First-principles data

## Ca2 Co1 La4 Ni3 (space group #8)
HSE12s results
volume of the unit cell: 537.8 Å³
number of formula units Z: 2

## H2 Na1 O4 V1 (space group #19)
DFT (r2SCAN) results
volume of the unit cell: 350.7 Å³
number of formula units Z: 4